Task: estimate the r2SCAN with HSE06 band edges result for Mg on Tb's site in TbBi2O4Br (P4/mmm) (in the growth that favours it most) (remark: further charges may be stable).
Answer: formation energy with Fermi level in mid gap 1.33 eV